Within MACE-MPA-0 (machine-learned potential), orthorhombic LaAg4Zn in Cmmm is found to have a formation energy per atom of -0.23 eV atom⁻¹.
tetragonal Ca2Au3Al4Si in P-4m2 was studied in r2SCAN, where its formation energy per atom equals -0.59 eV atom⁻¹.
rock-salt tin telluride in Fm-3m was studied in LDA, where its formation energy per atom equals -0.27 eV atom⁻¹. In experiments on it, the formation enthalpy is -61.9 kJ/mol (298.15 K).
Ag2TeO2 in P21 was studied in r2SCAN+rVV10, where its formation energy per atom equals -0.62 eV atom⁻¹.
tetragonal Mn2Fe4SnSi in P4/nmm (periodic 2/2 multilayer) was studied in PET-OMat-S (machine-learned potential), where its formation energy per atom equals -0.13 eV atom⁻¹.
Within HSE06, tetragonal copper aluminum disulfide (CuAlS2) in P4_12_12 is found to have a formation energy per atom of -0.94 eV atom⁻¹.
Within r2SCAN+rVV10, tetragonal IrAl5 in I4/mcm is found to have a formation energy per atom of -0.47 eV atom⁻¹.
orthorhombic Sn2TaSe2 in Fmm2 was studied in r2SCAN+rVV10, where its formation energy per atom equals -0.48 eV atom⁻¹.